{"formula": "hexagonal ZnS", "xc": "DFT (r2SCAN)", "remark": "signs depend on the cell's orientation", "piezoelectric strain coefficient (d15) [pC/N]": -3.7, "piezoelectric strain coefficient (d31) [pC/N]": -1.2, "piezoelectric strain coefficient (d33) [pC/N]": 1.9}